Computed values

According to r2SCAN, Rh2Ir7HgSn8Bi2 (R-3m) has a unit cell volume (hexagonal axes) of 1255 Å³, a number of atoms in the cell of 60 and a volume per atom of 20.92 Å³. At the rev-vdW-DF2 level, SnSSe (Pmn21) shows a volume of the conventional unit cell (Z = 4) of 296.9 Å³. According to r2SCAN, Pt3Sb2 (Ibam) has a conventional cell volume of 386.2 Å³ and a number of atoms in the cell of 20. At the r2SCAN level, LaSc2S4 (Cmcm) shows a cell volume V (28 atoms) of 595.8 Å³. At the PBE+D3(BJ) level, Sc8Se3Te (P3m1) shows a volume of the unit cell of 270.1 Å³ and a number of formula units Z of 1. According to r2SCAN, Ta4PbC2PS2 (P-6m2) has a conventional cell volume of 163.5 Å³ and a number of formula units Z of 1. At the SevenNet-0 (machine-learned potential) level, TiTaC2 (R-3m) shows a cell volume (hexagonal axes) of 128.6 Å³ and a number of atoms in the cell of 12. According to r2SCAN+U, Sr2FeRuO6 (P-1) has a unit-cell volume of 120.8 Å³, a number of formula units Z of 1 and a volume per atom of 12.08 Å³. According to r2SCAN, Ca6Ni2Si (P-3m1) has a cell volume of 286.2 Å³ and a number of formula units Z of 1. At the r2SCAN+D3(BJ) level, LiAuAl2S4 (I-4) shows a conventional cell volume of 318.3 Å³, a number of formula units Z of 2 and a volume per atom of 19.90 Å³. At the GFN1-xTB (tight binding) level, InGa3N4 (I-42m) shows a conventional cell volume of 220.6 Å³ and a number of formula units Z of 2. At the r2SCAN level, Pd6CuSb (Fm-3m) shows a unit-cell volume (32 atoms) of 486.7 Å³.